Computed values

PbSb3OSe4F (C2/m) by HSE06+D3 → calculated minimum direct energy gap 1.24 eV, density 6.67 g/cm³
Ba2CdTe3 (Pnma) by r2SCAN+rVV10 → Ba 5p electron count per atom (filled states) 6.0, barium 5p band centre (filled states only, valence band top at zero) -13.00 eV, Cd 4d electron count per atom (filled states) 10, cadmium 4d band centre (filled states only, valence band top at zero) -8.37 eV, Te 5s electron count per atom (filled states) 1.9, tellurium 5s band centre (filled states only, valence band top at zero) -10.09 eV
a-HfO2 with a crystalline AlRu metal gate, with 4.5 interfacial O atoms per nm² by r2SCAN with HSE06 band edges (remark: a learned potential made the glass; doubtful) → Schottky barrier to the valence band 3.60 eV
R-3m YOF (0001) on Pmn21 Ag3AsS4 (010) by r2SCAN+rVV10 → work of separation 0.40 J/m^2, shortest interatomic distance across the interface 2.61 angstrom, interface dipole potential -0.20 eV
tetragonal Ca2ZnGa7 (P-4m2, No. 115) by r²SCAN → imaginary part of the interband dielectric function at 0.5 eV 30, imaginary part of the interband dielectric function at 0.75 eV 19, imaginary part of the interband dielectric function at 1 eV 14, imaginary part of the interband dielectric function at 1.25 eV 17, imaginary part of the interband dielectric function at 1.5 eV 24, imaginary part of the interband dielectric function at 2 eV 34
tetragonal HfZrNb2Si2 (I4mm, No. 107) by GGA-PBEsol → softest optical mode frequency at q = 0 (negative if unstable) 113.9 cm⁻¹
tetragonal Ba4YCuW2O12 (P4/mmm, No. 123) by r²SCAN → modulus of rigidity 62.0 GPa, modulus of elasticity in tension 161 GPa, Poisson's ratio 0.29, density 7.25 g/cm³, bulk modulus B 130 GPa, A^U 0.01
orthorhombic ScNb3C4 (Cmmm, No. 65) by r²SCAN → modulus of rigidity 205 GPa, modulus of elasticity in tension 492 GPa, Poisson's ratio 0.20, density 6.74 g/cm³, bulk modulus B 276 GPa, A^U 0.08
monoclinic YMg3Ru (P21/m, No. 11) by r²SCAN → formation energy from the elements -0.13 eV/atom
orthorhombic Y2NiZn5 (Cmcm, No. 63) by r²SCAN → plasma frequency 3.70 eV, rms band velocity at the Fermi level 4.49 ×10⁵ m/s, ρ_0 × λ 16.9 ×10⁻¹⁶ Ω m², minimum plasma energy ħω_p 2.57 eV, largest principal plasma frequency 4.74 eV, resistivity–mean free path product along the best axis 10.6 ×10⁻¹⁶ Ω m²
Na2PdO3 (C2/m), (131) surface, ending in O over Na2PdO, from the bulk band edges by r²SCAN → surface EA 3.40 eV
Ag2CdSnSe3Te (Cm) by N12 → formation energy from the elements -0.26 eV/atom
orthorhombic HfAgIn (Pmmn, No. 59) by r²SCAN → imaginary part of the interband dielectric function at 0.5 eV 40, imaginary part of the interband dielectric function at 0.75 eV 33, imaginary part of the interband dielectric function at 1 eV 26, imaginary part of the interband dielectric function at 1.25 eV 20, imaginary part of the interband dielectric function at 1.5 eV 17, imaginary part of the interband dielectric function at 2 eV 16
defect chalcopyrite zinc gallium telluride (I-4, No. 82), neutral Te vacancy (V_{Te}), Te-rich by r2SCAN+rVV10 → ΔE_f without atomic relaxation 3.36 eV, total magnetic moment change ΔM 0.0 Bohr magnetons
(O2)Zn2F6 (P2/c) by r2SCAN+rVV10 → spin polarization P at the Fermi energy -100 %
cubic Rb2NaMnBr6 (Fm-3m, No. 225) by r2SCAN+U+rVV10 → σ_abs/V for a small spherical nanoparticle in water at λ = 400–700 nm 3.2 μm²/μm³, σ_abs/V for a small spherical nanoparticle in water at λ = 700–1350 nm 8.5 μm²/μm³